First-principles data

SmN [Fm-3m, cubic]
functional: Boltzmann equation in r2SCAN
share of the lattice thermal conductivity that is tunnelling between modes at 300 K by the Boltzmann equation in r2SCAN: 1.60 %
ratio of the best direction's lattice thermal conductivity to the worst's at 300 K by the Boltzmann equation in r2SCAN: 1.00
lattice thermal conductivity in its worst direction at 300 K by the Boltzmann equation in r2SCAN: 11.13 W/(m K)
mean width of the phonons, as a share of their frequency, at 300 K by the Boltzmann equation in r2SCAN: 2.77 %
mean lattice thermal conductivity in r2SCAN at 300 K: 11.1 W/(m K)

Y<sub>2</sub>Sc<sub>2</sub>Te<sub>3</sub>Se<sub>2</sub>S<sub>2</sub> [P2/m, monoclinic]
functional: Boltzmann equation in r2SCAN
share of the lattice thermal conductivity that is tunnelling between modes at 300 K by the Boltzmann equation in r2SCAN: 4.75 %
ratio of the best direction's lattice thermal conductivity to the worst's at 300 K by the Boltzmann equation in r2SCAN: 3.67
lattice thermal conductivity in its worst direction at 300 K by the Boltzmann equation in r2SCAN: 1.00 W/(m K)
mean width of the phonons, as a share of their frequency, at 300 K by the Boltzmann equation in r2SCAN: 2.37 %
mean lattice thermal conductivity at 300 K by the Boltzmann equation in r2SCAN: 2.64 W/(m K)